Within PET-MAD-S 1.6 (machine-learned potential), Ba<sub>4</sub>As<sub>9</sub>P<sub>3</sub> (P1, triclinic) is found to have a volume of the conventional unit cell of 448.5 Å³, a number of formula units Z of 1 and a volume per atom of 28.03 Å³.
In<sub>2</sub>GaAlS<sub>6</sub> (R3, rhombohedral) was studied in DFT-PBEsol, where its volume of the conventional unit cell (hexagonal axes, 30 atoms) equals 590.5 Å³.
Within DFT-HSE06, V<sub>9</sub>Mo (C2/m, monoclinic) is found to have a volume of the conventional unit cell (Z = 2) of 265.3 Å³ and a volume per atom of 13.26 Å³.
Ga<sub>4</sub>CO<sub>4</sub> (I-4, tetragonal) was studied in SCAN+rVV10, where its volume of the conventional unit cell (18 atoms) equals 231.3 Å³.